Ca2TiO4 (space group Pnma), O vacancy, site 4c at 0.05 0.25 0.72 by DD-RSH-CAM (remark: further charges may be stable) => (2+/+) thermodynamic transition level above the valence band edge 3.95 eV, (2+/+) thermodynamic transition level below the conduction band edge 3.70 eV, (+/0) thermodynamic transition level above the valence band edge 4.98 eV, (+/0) thermodynamic transition level below the conduction band edge 2.67 eV